Computed values

[HSE06] Nb2RuSi2 (P4/mbm, tetragonal): computed E_gap = 0.00 eV
[r2SCAN shifted to the HSE06 gap] TlY(SO4)2 (P-3m1, trigonal): static refractive index n(0) = 1.62, high-frequency dielectric constant ε_∞ = 2.63, index of refraction at 589 nm = 1.64, optical birefringence (λ → ∞) = 0.020, double refraction for 589 nm light = 0.020, V-number = 54